DFT results

R-3m Sb2Te3(0001) on P3121 Se(10-10) / r2SCAN+rVV10 / ideal work of separation 0.24 J/m2 / shortest interatomic distance across the interface 3.39 Å / interface dipole potential -0.07 eV
Rh(001) on SiO2(110) (rutile structure) / r2SCAN+rVV10 (remark: this method failed a lab check: a work of adhesion's change between two substrates) / ideal work of separation 1.32 J/m2 / work of adhesion (lesser of the work of separation and twice the metal surface energy) 1.32 J/m2 / wetting angle θ 125 °
P6₄22 TaSi₂(101̄0)/Pm3̄m YB₆(110) / r2SCAN+rVV10 / ideal work of separation 3.15 J/m2 / shortest interatomic distance across the interface 1.99 Å / contact potential across the interface -1.71 eV
P-62m TaN(10-10) on Cmcm Ca3VN3(010) / r2SCAN+rVV10 (remark: this method failed a lab check: work of separation) / ideal work of separation 2.85 J/m2
Au(111) on fluorite-structured SrF₂(111) / r2SCAN+rVV10 (remark: this method failed a lab check: a work of adhesion's change between two substrates) / ideal work of separation 0.450 J/m2 / work of adhesion (lesser of the work of separation and twice the metal surface energy) 0.448 J/m2 / wetting angle θ 129 °
Fm3̄m PtIn₂(110)/P3̄m1 Rb₂PtC₂(112̄0) / r2SCAN+rVV10 (remark: this method failed a lab check: work of separation) / ideal work of separation 0.83 J/m2
Fd-3m Ge(111) on P-3m1 SrMg2Sb2(0001) / r2SCAN+rVV10 / ideal work of separation 1.08 J/m2 / shortest interatomic distance across the interface 2.68 Å / interface dipole potential 1.08 eV
I4₁/amd HfSiO₄(110)/I4̄2d AgAlTe₂(110) / r2SCAN+rVV10 / ideal work of separation 0.59 J/m2 / shortest interatomic distance across the interface 1.80 Å / interface dipole potential -0.19 eV
F4̄3m LiZnN(110)/F4̄3m AlAs(110) / r2SCAN+rVV10 / ideal work of separation 1.21 J/m2 / shortest interatomic distance across the interface 1.84 Å / interface dipole potential -1.48 eV
K(110) on B-terminated aluminium diboride-structured MgB₂(101̄4) / r2SCAN+rVV10 / ideal work of separation 1.10 J/m2 / work of adhesion (lesser of the work of separation and twice the metal surface energy) 0.26 J/m2 / wetting angle θ 0 ° / interfacial separation 1.61 Å
P6₃/mmc WB₂(0001)/P6₃/mmc Mg(0001) / r2SCAN+rVV10 / ideal work of separation 2.78 J/m2 / shortest interatomic distance across the interface 2.78 Å / contact potential across the interface 1.03 eV
I4̄2d CuAlS₂(110)/P4̄3m Cu₃TaS₄(110) / r2SCAN+rVV10 / ideal work of separation 0.810 J/m2 / shortest interatomic distance across the interface 2.18 Å / interface dipole potential 0.540 eV